zinc-blende cadmium sulphide (under +4.5% shear between [001] and [110]) was studied in SCAN0, where its calculated smallest direct gap equals 2.882 eV. When unstrained CdS (sphalerite, F-43m) is measured, the band gap is 2.42 eV (298 K). Within r2SCAN, CdSiAs₂ (cadmium silicon arsenide) (Ama2) is found to have a reflectance at 589 nm of 32.45 %, a refractive index at 589 nm of 3.471, an extinction coefficient at 589 nm of 0.752, a refractive index at 193 nm of 1.430 and an extinction coefficient at 193 nm of 2.385. Within HSEsol, rock-salt HfN (Fm-3m) is found to have an elastic constant C33 of 662 GPa, an elastic constant C44 of 135 GPa and an elastic constant C66 of 135 GPa. When it is measured, the C44 is 150 GPa (rock salt). Within r2SCAN+SOC, conduction-band electrons in ordered GeTe₀.₅Se₀.₅ (Pm) (remark: The undoped crystal's own electrons and holes change the coefficient by 10 μV/K or more up to 10¹⁸ per cm³ at 300 K, up to 10¹⁹ at 600 K and up to 10²⁰ at 900 K, and the second set's often at heavier doping and lower temperature too. Those values, of which some even have their sign reversed, hang on the gap, and on giving electrons and holes the same relaxation time. r2SCAN usually makes a gap too narrow. HSE06 gives these bands a gap of 0.11 eV) is found to have a Seebeck coefficient at 900 K (doping 1e+18 per cm³) of 47 μV/K, a Seebeck coefficient at 900 K (doping 1e+19 per cm³) of 6 μV/K, a Seebeck coefficient at 900 K (doping 1e+20 per cm³) of -159 μV/K and a Seebeck coefficient at 900 K (doping 1e+21 per cm³) of -106 μV/K. Within SCAN, Al₄HgAs₄Se (R3m) is found to have a calculated smallest direct gap of 1.354 eV. Al₄GaN₂P₃ (I-4m2) ((001) biaxial strain, ε = +0.8%) was studied in PBEsol, where its lowest optical phonon at the zone centre (negative if imaginary) equals 88.63 cm⁻¹. ScHfPt intermetallic (Pnma) was studied in r2SCAN, where its resistivity times mean free path along worst axis equals 34.3 ×10⁻¹⁶ Ω m². Within r2SCAN, a (001)-oriented surface of Ca₆AgIn₂ intermetallic (P4₂/mnm) is found to have a surface energy of 0.66 J/m².